[an optimally tuned hybrid (PBE-based)] monoclinic MgBe2Te3 [Cc]: tuned short-range Fock exchange fraction α = 41.3 %, second central moment of the Wannier function used in the tuning procedure = 2.82 Å²